Computed values

PBEsol gives monoclinic PSbSnSr2 (P21/m, No. 11) a unit cell volume (10 atoms) of 323.6 Å³.
PET-MAD-S 1.6 (machine-learned potential) gives orthorhombic titanium hafnium vanadium silicide Ti2HfVSi8 (C222, No. 21) a conventional cell volume (24 atoms) of 337.0 Å³ and a volume per atom of 14.04 Å³.
Vashishta (force field) predicts that hexagonal O2Si (P6322, No. 182) has a unit cell volume (12 atoms) of 181.8 Å³.
PBE+U predicts that Sr3B2Mn3O12 (P-62m) has a unit cell volume (20 atoms) of 239.0 Å³ and a volume per atom of 11.95 Å³.